1. InAs₇Se₁₂ [Pmc2₁, No. 26]: r2SCAN+rVV10 unit cell volume (40 atoms) 1016 Å³
2. LiSc2NbO6 [R3]: r2SCANh unit cell volume (hexagonal axes, 30 atoms) 338.7 Å³, volume per atom 11.29 Å³